Q: What does MACE-MPA-0+D3(BJ) (machine-learned potential) give for YScAl2N4 (I-4m2, tetragonal)?
A: The volume of the conventional unit cell (Z = 2) is 172.9 Å³ and the volume per atom is 10.80 Å³.

Q: What does PBEsol give for Ge3AsO4F3 (P1, triclinic)?
A: The cell volume V (11 atoms) is 192.2 Å³.

Task: estimate the PET-MAD-S 1.6 (machine-learned potential) result for TaMoC2 (R-3m, rhombohedral).
Answer: volume of the conventional unit cell (hexagonal axes, 12 atoms) 128.7 Å³

Task: estimate the r2SCAN+D4 result for BaCu2GeS4 (P3121, trigonal).
Answer: unit cell volume 512.4 Å³ and number of formula units Z 3